Q: What does DFT-r2SCAN give for Fe3SnGe2 (space group P6/mmm)?
A: The conventional cell volume (Z = 1) is 94.08 Å³.

Q: What does DFT-r2SCAN give for BaPd₂P₂ (space group P4/mmm)?
A: The cell volume (Z = 1) is 104.5 Å³.